DFT results

rhombohedral NiCo3TaZr (R3m) by WC (remark: doubtful: the smearing may have much effect on the result) => magnetic moment 0.00 μB/formula unit
cubic Cs3GeF7 (Pm-3m) by r2SCAN+rVV10 => magnetic moment 0.00 μB/formula unit